DFT results

DFT (r2SCAN) predicts that RhSn (R-3m) has a density of states within about 0.2 eV of the Fermi level of 0.407 states/eV per atom, a mean Fermi velocity of 7.774 10⁵ m/s and an energy relative to the P213 structure of 193.0 meV/atom.